BiCsMgTe3 in #11 by r²SCAN with spin–orbit coupling => r2SCAN band gap with spin-orbit coupling 1.04 eV
C16H20S2 in #20 by r²SCAN with spin–orbit coupling => r2SCAN band gap with spin-orbit coupling 1.91 eV
AuNpO8Te2 in #12 by r²SCAN with spin–orbit coupling => r2SCAN band gap with spin-orbit coupling 0.22 eV
Cl6In2Th in #14 by r²SCAN with spin–orbit coupling => r2SCAN band gap with spin-orbit coupling 3.54 eV
Ge2K3PaTe6 in #12 by r²SCAN with spin–orbit coupling => r2SCAN band gap with spin-orbit coupling 1.00 eV
MgO16P4Sn2Sr2Zn2 in #1 by r²SCAN with spin–orbit coupling => r2SCAN band gap with spin-orbit coupling 2.14 eV
CuScTe2 in #12 by r²SCAN with spin–orbit coupling => r2SCAN band gap with spin-orbit coupling 0.11 eV
LiC3O3N3H3Cl in #160 by r²SCAN with spin–orbit coupling => r2SCAN band gap with spin-orbit coupling 5.32 eV